hybrid DFT (HSE06) predicts that As at a substitutional site neighboring Ni in an interstitial position in Si has an E_bind (p-type limit, E_F = E_v, positive if bound) of -0.13 eV and an E_bind (E_F = E_v + E_g/2, positive if bound) of -0.13 eV. DFT (r2SCAN) predicts that the zirconium cobalt germanide ZrCo3Ge3 [C2/m, No. 12] has a net spin moment of 0.00 Bohr magnetons per atom. EAM (force field) gives intermetallic Au3Al [Imm2, No. 44] (remark: doubtful: it relaxed to a cell whose proportions differ from the given one's by over 8%) a softest optical mode frequency at q = 0 (negative if unstable) of 48.00 cm⁻¹. r2SCAN+rVV10 gives the bismuth rhodium telluride BiRh2Te2 [P6_3/mmc, No. 194] a reflectivity at 450 nm of 50 %, a reflectivity at 550 nm of 59 %, a reflectivity at 633 nm of 58 % and a reflectivity at 650 nm of 59 %.